{"formula": "CaZn3O4", "sg": "Cm", "case": "interstitial Ca", "xc": "hybrid DFT (HSE06)", "remark": "further charges may be stable", "(2+/1+) defect level above the top of the valence band [eV]": 2.85, "(2+/1+) defect level below the bottom of the conduction band [eV]": 0.17, "(1+/0) defect level above the top of the valence band [eV]": 2.98, "(1+/0) defect level below the bottom of the conduction band [eV]": 0.04}
{"formula": "beta-molybdenum disilicide", "sg": "P6_222, hexagonal", "case": "Al substituting for Si (AlSi)", "xc": "DD-RSH-CAM", "(0/1-) defect level above the top of the valence band [eV]": 0.00, "(0/1-) defect level below the bottom of the conduction band [eV]": 0.37}
{"formula": "GeSi2O6", "sg": "C2/c", "case": "N on O's site, site 8f at 0.11 0.3 0.15", "xc": "r2SCAN with HSE06 band edges", "remark": "further charges may be stable", "(0/1-) defect level above the top of the valence band [eV]": 3.56, "(0/1-) defect level below the bottom of the conduction band [eV]": 3.07}
{"formula": "monoclinic gallium telluride", "case": "H interstitial (H_{i})", "xc": "hybrid DFT (HSE06)", "(1+/1-) defect level above the top of the valence band [eV]": 0.96, "(1+/1-) defect level below the bottom of the conduction band [eV]": 0.72}
{"formula": "Ag3Sn2Ge3P6", "sg": "I-43m", "case": "S on P's site", "xc": "r2SCAN with HSE06 band edges", "remark": "further charges may be stable", "(1+/1-) defect level above the top of the valence band [eV]": 0.45, "(1+/1-) defect level below the bottom of the conduction band [eV]": 0.05}
{"formula": "Hf1 Ru2 Si1", "sg": "Fm-3m, cubic", "case": "Sb substituting for Si (SbSi)", "xc": "DD-RSH-CAM", "remark": "further charges may be stable", "(1+/0) defect level above the top of the valence band [eV]": 0.64, "(1+/0) defect level below the bottom of the conduction band [eV]": 0.00}
{"formula": "Be3 Te4 Zn1", "sg": "P-43m, cubic", "case": "Li substituting for Zn (LiZn)", "xc": "DD-RSH-CAM", "(0/1-) defect level above the top of the valence band [eV]": 0.12, "(0/1-) defect level below the bottom of the conduction band [eV]": 2.89}
{"formula": "Ba1 In2 O4", "sg": "P2_1/m, monoclinic", "case": "Mg substituting for In (MgIn), site 2e at 0.84 0.25 0.89", "xc": "r2SCAN with HSE06 band edges", "(0/1-) defect level above the top of the valence band [eV]": 1.01, "(0/1-) defect level below the bottom of the conduction band [eV]": 2.69}
{"formula": "Ag2 Al2 Se3 Te1", "sg": "C2, monoclinic", "case": "F substituting for Te (FTe)", "xc": "r2SCAN+rVV10 with HSE06 band edges", "(1+/1-) defect level above the top of the valence band [eV]": 1.42, "(1+/1-) defect level below the bottom of the conduction band [eV]": 0.78}
{"formula": "bismuth oxyselenide", "sg": "C2/c, monoclinic", "case": "F substituting for Se (FSe)", "xc": "DD-RSH-CAM", "(1+/0) defect level above the top of the valence band [eV]": 1.65, "(1+/0) defect level below the bottom of the conduction band [eV]": 0.00}
{"formula": "Ba1 N10 Si7", "sg": "Pc, monoclinic", "case": "vacant N site (VN), site 2a at 0.22 0.16 0.34", "xc": "r2SCAN with HSE06 band edges", "remark": "further charges may be stable", "(0/1-) defect level above the top of the valence band [eV]": 3.84, "(0/1-) defect level below the bottom of the conduction band [eV]": 1.43, "(1-/2-) defect level above the top of the valence band [eV]": 4.85, "(1-/2-) defect level below the bottom of the conduction band [eV]": 0.42, "(2-/3-) defect level above the top of the valence band [eV]": 4.88, "(2-/3-) defect level below the bottom of the conduction band [eV]": 0.39}
{"formula": "S5 Th2", "sg": "Pbcn, orthorhombic", "case": "Br substituting for S (BrS), site 4c at 0 0.75 0.25", "xc": "hybrid DFT (HSE06)", "(1+/1-) defect level above the top of the valence band [eV]": 2.29, "(1+/1-) defect level below the bottom of the conduction band [eV]": 0.45}
{"formula": "Cl1 In1 S4 Sb2", "sg": "C2/m, monoclinic", "case": "vacant S site (VS), site 4i at 0.04 0 0.22", "xc": "r2SCAN+rVV10 with HSE06 band edges", "remark": "further charges may be stable", "(2+/0) defect level above the top of the valence band [eV]": 1.37, "(2+/0) defect level below the bottom of the conduction band [eV]": 0.83, "(0/2-) defect level above the top of the valence band [eV]": 1.41, "(0/2-) defect level below the bottom of the conduction band [eV]": 0.79}
{"formula": "Ge2 N2 O1", "sg": "Cmc2_1, orthorhombic", "case": "vacant Ge site (VGe)", "xc": "hybrid DFT (HSE06)", "(2+/1+) defect level above the top of the valence band [eV]": 1.17, "(2+/1+) defect level below the bottom of the conduction band [eV]": 3.26, "(1+/0) defect level above the top of the valence band [eV]": 1.78, "(1+/0) defect level below the bottom of the conduction band [eV]": 2.65, "(0/2-) defect level above the top of the valence band [eV]": 3.43, "(0/2-) defect level below the bottom of the conduction band [eV]": 1.01}
{"formula": "Dy₂O₃", "sg": "Ia3̄, No. 206", "case": "boron-for-dysprosium substitution, 8a position with (x, y, z) = (0, 0, 0)", "xc": "DD-RSH-CAM", "remark": "4f levels left out", "(1-/2-) defect level above the top of the valence band [eV]": 6.64, "(1-/2-) defect level below the bottom of the conduction band [eV]": 0.27}
{"formula": "Lu5GaS9", "sg": "P-1", "case": "interstitial Lu", "xc": "r2SCAN with HSE06 band edges", "remark": "further charges may be stable", "(3+/2+) defect level above the top of the valence band [eV]": 2.19, "(3+/2+) defect level below the bottom of the conduction band [eV]": 0.57}
{"formula": "strontium pyrovanadate", "sg": "C2/m, monoclinic", "case": "vacant vanadium site (Va_{V})", "xc": "r2SCAN with HSE06 band edges", "(0/1-) defect level above the top of the valence band [eV]": 2.75, "(0/1-) defect level below the bottom of the conduction band [eV]": 2.15, "(1-/2-) defect level above the top of the valence band [eV]": 2.89, "(1-/2-) defect level below the bottom of the conduction band [eV]": 2.01, "(2-/3-) defect level above the top of the valence band [eV]": 3.99, "(2-/3-) defect level below the bottom of the conduction band [eV]": 0.90}
{"formula": "Ba2ScO3F", "sg": "I4mm", "case": "S on F's site", "xc": "hybrid DFT (HSE06)", "(1+/1-) defect level above the top of the valence band [eV]": 1.35, "(1+/1-) defect level below the bottom of the conduction band [eV]": 3.68}
{"formula": "beta-Ga2O3", "sg": "C2/m", "case": "Be on Ga's site next to Zn on Ga's site", "xc": "hybrid DFT (HSE06)", "remark": "the host may rearrange around Be_Ga–Zn_Ga(+2); the host may rearrange around Be_Ga–Zn_Ga(+1)", "(2+/1+) defect level above the top of the valence band [eV]": 0.43, "(2+/1+) defect level below the bottom of the conduction band [eV]": 3.75}
{"formula": "aluminum nitride", "case": "O–Mg defect pair (ON–MgAl)", "xc": "DFT (r2SCAN)", "(1+/0) defect level above the top of the valence band [eV]": -0.21}
{"formula": "Na2SiO2(OH)2·4H2O", "sg": "P-1", "case": "Pm on Na's site", "xc": "hybrid DFT (HSE06)", "remark": "further charges may be stable; 4f levels left out", "(2+/0) defect level above the top of the valence band [eV]": 3.98, "(2+/0) defect level below the bottom of the conduction band [eV]": 2.43}
{"formula": "B2 O4 Pd1", "sg": "I-42d, tetragonal", "case": "vacant O site (VO), site 8d at 0.25 0.25 0.12", "xc": "r2SCAN with HSE06 band edges", "remark": "further charges may be stable", "(2+/1+) defect level above the top of the valence band [eV]": 0.83, "(2+/1+) defect level below the bottom of the conduction band [eV]": 2.10, "(1+/0) defect level above the top of the valence band [eV]": 2.34, "(1+/0) defect level below the bottom of the conduction band [eV]": 0.58}
{"formula": "Bi3 In5 S12", "sg": "C2/m, monoclinic", "case": "In interstitial (In_{i})", "xc": "hybrid DFT (HSE06)", "(3+/1+) defect level above the top of the valence band [eV]": 1.14, "(3+/1+) defect level below the bottom of the conduction band [eV]": 0.95}
{"formula": "α-calcium fluoride", "case": "vacancy–O defect pair (VF–OF)", "xc": "DFT (r2SCAN)", "(1+/0) defect level above the top of the valence band [eV]": 2.56, "(0/1-) defect level above the top of the valence band [eV]": 7.09, "(1-/2-) defect level above the top of the valence band [eV]": 8.14}
{"formula": "potassium gallium hydride", "sg": "Pnma, orthorhombic", "case": "Ba substituting for K (BaK)", "xc": "r2SCAN with HSE06 band edges", "(1+/1-) defect level above the top of the valence band [eV]": 4.93, "(1+/1-) defect level below the bottom of the conduction band [eV]": 1.31, "(1-/3-) defect level above the top of the valence band [eV]": 6.08, "(1-/3-) defect level below the bottom of the conduction band [eV]": 0.16}
{"formula": "Ge7 Si25", "sg": "P1, triclinic", "case": "As substituting for Ge (AsGe), site 1a at 1.0 0.99 0.25", "xc": "hybrid DFT (HSE06)", "(1+/0) defect level above the top of the valence band [eV]": 1.04, "(1+/0) defect level below the bottom of the conduction band [eV]": 0.03}
{"formula": "strontium tellurate", "sg": "Pbcn, orthorhombic", "case": "Sr interstitial (Sr_{i})", "xc": "r2SCAN with HSE06 band edges", "remark": "further charges may be stable", "(2+/0) defect level above the top of the valence band [eV]": 3.19, "(2+/0) defect level below the bottom of the conduction band [eV]": 1.13}
{"formula": "amorphous O66.67Hf16.67Si16.67", "case": "N substituting for O (NO), mean over sites", "xc": "hybrid DFT (HSE06)", "remark": "this method failed its lab check; a learned potential made the glass", "(1+/0) defect level above the top of the valence band [eV]": 1.66, "(1+/0) defect level below the bottom of the conduction band [eV]": 4.28, "(0/1-) defect level above the top of the valence band [eV]": 2.28, "(0/1-) defect level below the bottom of the conduction band [eV]": 3.66, "(1+/1-) defect level above the top of the valence band [eV]": 1.97, "(1+/1-) defect level below the bottom of the conduction band [eV]": 3.97}
{"formula": "Zn5Se4S", "sg": "R3m", "case": "F on Se's site, site 3a at 0 0 0.15", "xc": "r2SCAN with HSE06 band edges", "(1+/1-) defect level above the top of the valence band [eV]": 1.90, "(1+/1-) defect level below the bottom of the conduction band [eV]": 0.56}
{"formula": "amorphous InGaZnO4", "case": "Pt on In's site, mean over sites", "xc": "DFT (r2SCAN)", "remark": "the same calculation in HSE06 failed its lab check; a learned potential made the glass", "(1+/0) defect level above the top of the valence band [eV]": 1.11, "(0/1-) defect level above the top of the valence band [eV]": 1.61, "(1-/2-) defect level above the top of the valence band [eV]": 2.51, "(2-/3-) defect level above the top of the valence band [eV]": 1.97, "(1-/3-) defect level above the top of the valence band [eV]": 2.24}
{"formula": "La1 Nb7 O12", "sg": "P2_1/c, monoclinic", "case": "H interstitial (H_{i})", "xc": "r2SCAN with HSE06 band edges", "(1+/0) defect level above the top of the valence band [eV]": 1.16, "(1+/0) defect level below the bottom of the conduction band [eV]": 0.04}
{"formula": "Ca1 Ge1 Mg1", "sg": "Pnma, orthorhombic", "case": "As substituting for Ge (AsGe)", "xc": "hybrid DFT (HSE06)", "remark": "further charges may be stable", "(1+/0) defect level above the top of the valence band [eV]": 0.28, "(1+/0) defect level below the bottom of the conduction band [eV]": 0.01}